Computed values

PET-OMat-S (machine-learned potential) run on aluminum (Al) finished: unit cell volume = 65.70 Å³, number of atoms in the cell = 4